* ScFe6Ge6 [Cmcm, No. 63]: r2SCAN meta-GGA ΔE_hull 0.0 meV per atom, cohesion energy 4.46 eV atom⁻¹, density of states at the Fermi level 0.38 per eV per atom, unrenormalized Sommerfeld coefficient γ_0 11.6 mJ/(mol K²), crystal density 7.53 g/cm3